With PBEsol, we obtain for trigonal Sc5BN6 (No. 156) a unit cell volume (Z = 1) of 154.3 Å³ and a volume per atom of 12.86 Å³.